First-principles data

| compound | symmetry | functional | product of resistivity and electron mean free path along the least favourable axis [×10⁻¹⁶ Ω m²] |
|---|---|---|---|
| Mg4PdSb | C2/c | r²SCAN | 34.4 |